Calculations on holes in YGaO3 (P63/mmc) with HSE06 + SOC yield a Seebeck coefficient at 300 K (doping 1e+18 per cm³) of 584 μV/K, a Seebeck coefficient at 300 K (doping 1e+19 per cm³) of 387 μV/K, a Seebeck coefficient at 300 K (doping 1e+20 per cm³) of 202 μV/K and a Seebeck coefficient at 300 K (doping 1e+21 per cm³) of 82 μV/K. Calculations on CoCuP2O7 (No. 1) with r2SCAN+U yield a mean spins with what they induce (Cu) of 1 μB and a mean spins with what they induce (Co) of 3 μB. Calculations on SnO2 (No. 62) with r2SCAN+rVV10 yield a density of 6.69 g/cm³, an energy above competing phases of 56 meV/atom and a cohesive energy of 4.95 eV/atom. As measured, SnO2 (P42/mnm) has a density of 7 g/cm³ (288 to 298 K) and a cohesive energy of 1381.1 kJ/mol (atomisation enthalpy at 298 K). With r2SCAN, we obtain for the V7HfGd7SiO32 (100) surface (No. 42) a surface energy of 0.7 J/m². Calculations on NpInNa2Se4 (No. 10) with r2SCAN+rVV10 yield a states at the Fermi level of 0.14 per eV per atom. Calculations on GaNi2Ti2Sb (No. 122) with r2SCAN yield a bulk over shear modulus of 1.74, a longitudinal sound speed of 6.02 km/s, a transverse sound speed of 3.43 km/s, a mean sound speed of 3.82 km/s, a Debye temperature of 450 K and a minimum lattice thermal conductivity of 1.1 W/(m K). With r2SCAN + SOC, we obtain for conduction-band electrons in BiLaSrBaO6 (No. 2) a highest power factor over relaxation time (with a coefficient of at least 100 microvolt per K, 300 K) of 7.2 ×10¹⁰ W/(m K² s). With r2SCAN with HSE06 band edges, we obtain for interstitial Fe in wurtzite GaN (P63mc) (in the growth that favours it most) a formation energy with Fermi level in mid gap of 4.94 eV. With vdW-DF3-opt1, we obtain for ZnNiN (P4/mmm) an elastic constant C33 of 561.2 GPa, an elastic constant C44 of 26.56 GPa, a Poisson's ratio (Hill average) of 0.381, a longitudinal speed of sound in a polycrystal of 5.617 km/s, a transverse speed of sound in a polycrystal of 2.462 km/s and an elastic Debye temperature of 373.4 K. Calculations on Zn4Rh2La3 (No. 12) with r2SCAN yield a wavelength (dip in reflectance) of 580 nm and a reflectance (dip in reflectance) of 50 %. With LDA, we obtain for L12 AuPd3 (remark: doubtful) a mean Fermi velocity of 2.452 10⁵ m/s. With r2SCAN, we obtain for PbEu(OH)2Br2 (Cm) a site moments (Eu) of 6.73 μB. With PBEsol, we obtain for an isolated sheet of NiC4N2H8O4 (No. 12) (1-layer-thick film) a surface electron affinity of 3.5 eV. Calculations on conduction-band electrons in CaBa2C6O6N6 (No. 148) with HSE06 + SOC yield a Seebeck coefficient at 300 K (doping 1e+18 per cm³) of -736 μV/K, a Seebeck coefficient at 300 K (doping 1e+19 per cm³) of -538 μV/K, a Seebeck coefficient at 300 K (doping 1e+20 per cm³) of -340 μV/K and a Seebeck coefficient at 300 K (doping 1e+21 per cm³) of -146 μV/K. With r2SCAN with HSE06 band edges, we obtain for Mo on Si's site in 4H-SiC (P63mc) (site 2a at 0 0 0) an emission width at 300 K (electron capture at charge +1) of 0.40 eV. With r2SCAN, we obtain for Al4Gd4O11 (No. 6) (300 K) a lattice thermal conductivity of 7.2 W/(m K), an isotopically pure lattice thermal conductivity of 7.3 W/(m K), a lattice thermal conductivity in 100 nm grains of 4.3 W/(m K), a lattice thermal diffusivity of 2.5 mm²/s, an isochoric heat capacity of 2.86 MJ/(m³ K) and a heat capacity weighted anharmonic linewidth percent of frequency of 2.0. Calculations on CaMoSiO5 (C2/c) with r2SCAN+U yield a vibrational free energy (50 K) of 77 meV/atom, a vibrational free energy (100 K) of 76 meV/atom, a vibrational free energy (200 K) of 68 meV/atom, a vibrational free energy (298 K) of 53 meV/atom, a vibrational free energy (600 K) of -27 meV/atom and a vibrational free energy (1000 K) of -186 meV/atom. Calculations on the K0.5Na0.5Ta0.75Nb0.25O3/KNbO3 interface, pseudomorphic on SrTiO3(001) with a dielectric-dependent hybrid + SOC (remark: this method failed a lab check: barrier for electrons) yield an electron barrier from the first layer into the second of -0.618 eV. With r2SCAN, we obtain for WNb2Ta (No. 225) an absorption of a small sphere in water (400 to 700 nm) of 12 μm²/μm³ and an absorption of a small sphere in water (700 to 1350 nm) of 5.4 μm²/μm³. Calculations on Fe3CuAl4 (P4/mmm) with r2SCAN yield a states at the Fermi level of 0.47 per eV per atom. Calculations on SnPd5 (No. 155) with MACE-MPA-0 (machine-learned potential) yield an elastic constant C44 of 30.35 GPa, a Poisson's ratio (Hill average) of 0.385, a longitudinal speed of sound in a polycrystal of 4.211 km/s, a transverse speed of sound in a polycrystal of 1.824 km/s and an elastic Debye temperature of 242.4 K. Calculations on ordered K0.5Li0.5MgBr3 (No. 15) with r2SCAN+rVV10 yield an energy above hull of 94 meV/atom, a cohesive energy of 3.19 eV/atom and a density of 2.98 g/cm³. With r2SCAN, we obtain for Bi3Ir2CoHf3 (No. 44) a density of 13.97 g/cm³ and a cohesive energy of 5.55 eV/atom. With r2SCAN+rVV10 with HSE06 band edges, we obtain for Pmn21 Cu2MgSiSe4(010) on P63mc ZnS(10-10) [4H polytype] a valence offset (film less substrate) of 0.97 eV and a conduction offset (film less substrate) of -0.35 eV. With r2SCAN and r2SCAN+rVV10, we obtain for COS (No. 160) (remark: signs depend on the cell's orientation) an electrons' part of the Pockels coefficient (r51) of -0.35 pm/V, an electrons' part of the Pockels coefficient (r13) of -0.55 pm/V, an electrons' part of the Pockels coefficient (r22) of -0.48 pm/V and an electrons' part of the Pockels coefficient (r33) of 0.12 pm/V. With r2SCAN+DMFT at 600 K with a fixed double counting, we obtain for MAX-phase GaTi2C a magnetic ions' share of the states at the poorer edge of the gap by DMFT, taken as 0 if there is no gap or a wide band sets it of 0.00 %. Calculations on the neutral F interstitial (F_i) in Rb2P3 (No. 69) (30-atom simulation cell, P-rich chemical potentials) with r2SCAN+D3(BJ) yield a formation energy of -3.2 eV. With r2SCAN, we obtain for hocartite (SnFeAg2S4) a rms displacement along one axis at 0 K (Ag) of 0.056 Å, a rms displacement along one axis at 0 K (Fe) of 0.050 Å, a rms displacement along one axis at 0 K (Sn) of 0.041 Å and a rms displacement along one axis at 0 K (S) of 0.055 Å. With r2SCAN, we obtain for the V2Ca2O7 (100) surface (No. 2) a surface ionization energy of 7.1 eV. Calculations on VCsO3 (No. 57) with r2SCAN yield a r2SCAN gap without the coupling of 3.49 eV. Experimentally, it has an optical gap of 3.4 eV (approximate absorption edge). Calculations on irarsite (IrAsS) (No. 198) with r2SCAN yield an energy above hull of 6 meV/atom, a cohesive energy of 5.01 eV/atom, a density of 10.13 g/cm³ and a formation energy with spin-orbit coupling of -0.688 eV/atom. In experiments on IrAsS (pyrite type, Pa-3), the density is 10.23 g/cm³ (298 K, X-ray density). Calculations on the Pb3Li2Cl8 (100) surface (No. 12) with r2SCAN yield a surface energy of 0.1 J/m².